{"compound": "Zr6Zn5Al", "space_group": "Immm", "method": "DFT (r2SCAN)", "interband ε2 (0.5 eV)": 30, "interband ε2 (0.75 eV)": 31, "interband ε2 (1 eV)": 25, "interband ε2 (1.25 eV)": 23, "interband ε2 (1.5 eV)": 23, "interband ε2 (2 eV)": 30}
{"compound": "TiPd4Zn3", "space_group": "Pmma", "method": "DFT (r2SCAN)", "interband ε2 (0.5 eV)": 68, "interband ε2 (0.75 eV)": 56, "interband ε2 (1 eV)": 47, "interband ε2 (1.25 eV)": 28, "interband ε2 (1.5 eV)": 22, "interband ε2 (2 eV)": 24}
{"compound": "Ba3Pd3Al", "space_group": "Cmcm", "method": "DFT (r2SCAN)", "interband ε2 (0.5 eV)": 81, "interband ε2 (0.75 eV)": 42, "interband ε2 (1 eV)": 31, "interband ε2 (1.25 eV)": 20, "interband ε2 (1.5 eV)": 16, "interband ε2 (2 eV)": 10}
{"compound": "ScHfNi2", "space_group": "Amm2", "method": "DFT (r2SCAN)", "interband ε2 (0.5 eV)": 73, "interband ε2 (0.75 eV)": 53, "interband ε2 (1 eV)": 35, "interband ε2 (1.25 eV)": 25, "interband ε2 (1.5 eV)": 22, "interband ε2 (2 eV)": 20}
{"compound": "SrMg11Zn", "space_group": "C2/m", "method": "DFT (r2SCAN)", "interband ε2 (0.5 eV)": 159, "interband ε2 (0.75 eV)": 77, "interband ε2 (1 eV)": 54, "interband ε2 (1.25 eV)": 43, "interband ε2 (1.5 eV)": 32, "interband ε2 (2 eV)": 14}
{"compound": "ZrRhZn", "space_group": "P-62m", "method": "DFT (r2SCAN)", "interband ε2 (3 eV)": 17, "interband ε2 (5 eV)": 9.2}
{"compound": "BaIr2Sn2", "space_group": "P4/nmm", "method": "DFT (r2SCAN)", "interband ε2 (0.5 eV)": 62, "interband ε2 (0.75 eV)": 46, "interband ε2 (1 eV)": 45, "interband ε2 (1.25 eV)": 31, "interband ε2 (1.5 eV)": 20, "interband ε2 (2 eV)": 15}
{"compound": "Rh5In7", "space_group": "I4mm", "method": "DFT (r2SCAN)", "interband ε2 (3 eV)": 9.2, "interband ε2 (5 eV)": 7.5}
{"compound": "AlB", "space_group": "R3m", "method": "DFT (r2SCAN)", "interband ε2 (0.5 eV)": 11, "interband ε2 (0.75 eV)": 23, "interband ε2 (1 eV)": 39, "interband ε2 (1.25 eV)": 55, "interband ε2 (1.5 eV)": 50, "interband ε2 (2 eV)": 26}
{"compound": "Mg6Rh", "space_group": "Cmcm", "method": "DFT (r2SCAN)", "interband ε2 (0.5 eV)": 105, "interband ε2 (0.75 eV)": 51, "interband ε2 (1 eV)": 41, "interband ε2 (1.25 eV)": 29, "interband ε2 (1.5 eV)": 20, "interband ε2 (2 eV)": 15}
{"compound": "V-phase Nb4Ni4Si7", "method": "DFT (r2SCAN)", "interband ε2 (0.5 eV)": 74, "interband ε2 (0.75 eV)": 61, "interband ε2 (1 eV)": 39, "interband ε2 (1.25 eV)": 30, "interband ε2 (1.5 eV)": 25, "interband ε2 (2 eV)": 21}
{"compound": "Ce2SbO2", "space_group": "I4/mmm", "method": "DFT (r2SCAN)", "interband ε2 (0.5 eV)": 8.7, "interband ε2 (0.75 eV)": 9.9, "interband ε2 (1 eV)": 7.0, "interband ε2 (1.25 eV)": 7.0, "interband ε2 (1.5 eV)": 8.8, "interband ε2 (2 eV)": 7.3}
{"compound": "ScPdAg", "space_group": "Cmcm", "method": "DFT (r2SCAN)", "interband ε2 (3 eV)": 9.2, "interband ε2 (5 eV)": 11}
{"compound": "Sc5WRu6", "space_group": "Cmmm", "method": "DFT (r2SCAN)", "interband ε2 (3 eV)": 18, "interband ε2 (5 eV)": 14}
{"compound": "Pd3In2Ga2", "space_group": "Immm", "method": "DFT (r2SCAN)", "interband ε2 (0.5 eV)": 27, "interband ε2 (0.75 eV)": 33, "interband ε2 (1 eV)": 18, "interband ε2 (1.25 eV)": 17, "interband ε2 (1.5 eV)": 18, "interband ε2 (2 eV)": 20}
{"compound": "ScMgAg", "space_group": "I4mm", "method": "DFT (r2SCAN)", "interband ε2 (0.5 eV)": 22, "interband ε2 (0.75 eV)": 32, "interband ε2 (1 eV)": 33, "interband ε2 (1.25 eV)": 18, "interband ε2 (1.5 eV)": 10, "interband ε2 (2 eV)": 10}
{"compound": "La4IrPt2", "space_group": "C2/m", "method": "DFT (r2SCAN)", "interband ε2 (3 eV)": 11, "interband ε2 (5 eV)": 8.9}
{"compound": "LiMgPtSn", "space_group": "F-43m", "method": "DFT (r2SCAN)", "interband ε2 (3 eV)": 13, "interband ε2 (5 eV)": 7.1}
{"compound": "Ba2Pd4AuBi3", "space_group": "P-4m2", "method": "r2SCAN+rVV10", "interband ε2 (3 eV)": 8.0, "interband ε2 (5 eV)": 6.5}
{"compound": "Zr3NiIrPdAl3", "space_group": "P-6", "method": "DFT (r2SCAN)", "interband ε2 (3 eV)": 15, "interband ε2 (5 eV)": 10}
{"compound": "Mg8Ni2In", "space_group": "C2/m", "method": "DFT (r2SCAN)", "interband ε2 (0.5 eV)": 95, "interband ε2 (0.75 eV)": 62, "interband ε2 (1 eV)": 46, "interband ε2 (1.25 eV)": 39, "interband ε2 (1.5 eV)": 38, "interband ε2 (2 eV)": 26}
{"compound": "Fe5Ni2Pt", "space_group": "I4/mmm", "method": "DFT (r2SCAN)", "interband ε2 (3 eV)": 16, "interband ε2 (5 eV)": 6.3}
{"compound": "Pr7Ni3", "space_group": "P63mc", "method": "DFT (r2SCAN)", "interband ε2 (0.5 eV)": 114, "interband ε2 (0.75 eV)": 67, "interband ε2 (1 eV)": 49, "interband ε2 (1.25 eV)": 37, "interband ε2 (1.5 eV)": 27, "interband ε2 (2 eV)": 23}
{"compound": "Ti4ON3", "space_group": "Pm-3m", "method": "DFT (r2SCAN)", "interband ε2 (0.5 eV)": 70, "interband ε2 (0.75 eV)": 16, "interband ε2 (1 eV)": 8.5, "interband ε2 (1.25 eV)": 6.5, "interband ε2 (1.5 eV)": 4.5, "interband ε2 (2 eV)": 2.7}
{"compound": "BaPt3Ge2", "space_group": "C2/m", "method": "DFT (r2SCAN)", "interband ε2 (0.5 eV)": 81, "interband ε2 (0.75 eV)": 52, "interband ε2 (1 eV)": 39, "interband ε2 (1.25 eV)": 25, "interband ε2 (1.5 eV)": 20, "interband ε2 (2 eV)": 13}
{"compound": "BaPt6B3", "space_group": "P1", "method": "DFT (r2SCAN)", "interband ε2 (3 eV)": 13, "interband ε2 (5 eV)": 7.4}
{"compound": "Ti2V3Ru", "space_group": "P63/mmc", "method": "DFT (r2SCAN)", "interband ε2 (0.5 eV)": 65, "interband ε2 (0.75 eV)": 55, "interband ε2 (1 eV)": 60, "interband ε2 (1.25 eV)": 66, "interband ε2 (1.5 eV)": 51, "interband ε2 (2 eV)": 25}
{"compound": "Pd2RhSe4", "space_group": "P-1", "method": "DFT (r2SCAN)", "interband ε2 (0.5 eV)": 51, "interband ε2 (0.75 eV)": 39, "interband ε2 (1 eV)": 28, "interband ε2 (1.25 eV)": 25, "interband ε2 (1.5 eV)": 24, "interband ε2 (2 eV)": 20}
{"compound": "LaAl2", "space_group": "Imma", "method": "DFT (r2SCAN)", "interband ε2 (3 eV)": 18, "interband ε2 (5 eV)": 8.7}
{"compound": "YRuB2", "space_group": "Pnma", "method": "DFT (r2SCAN)", "interband ε2 (0.5 eV)": 43, "interband ε2 (0.75 eV)": 21, "interband ε2 (1 eV)": 18, "interband ε2 (1.25 eV)": 19, "interband ε2 (1.5 eV)": 24, "interband ε2 (2 eV)": 23}
{"compound": "Ni2PdBi4", "space_group": "C2/m", "method": "DFT (r2SCAN)", "interband ε2 (3 eV)": 14, "interband ε2 (5 eV)": 5.7}
{"compound": "LuCuSi", "space_group": "P63/mmc", "method": "DFT (r2SCAN)", "interband ε2 (3 eV)": 7.1, "interband ε2 (5 eV)": 11}